Formula  Space group  Method  Superconducting pairing gap [meV]  Spread in the pairing gap Δ [%]  London magnetic penetration depth [nm]  Coherence length in the superconducting state [nm]  Electronic heat capacity coefficient renormalised by electron-phonon coupling [mJ/(K² mol of formula units)]  N_↑(E$_F$) + N_↓(E$_F$) [per eV per atom]
ThIrSi3  I4mm  DFT (r2SCAN)  0.25  39  65  290  6.3  0.35
orthorhombic La1 Zn4  Cmcm, no. 63  DFT (r2SCAN)  0.17  28  64  360  9.3  0.51